Calculations on Na12CaO7 (R-3) with r²SCAN+rVV10 yield a K_0 of 44 GPa.

With r2SCAN, we obtain for Pd2InSe3 (P-3m1) a K_0 of 56 GPa.

Calculations on rhombohedral ZnAlPS (R3m) with r2SCAN yield a K_0 of 83 GPa.

Calculations on orthorhombic Y7Au2Se2 (Imm2) with r2SCAN yield a K_0 of 67 GPa.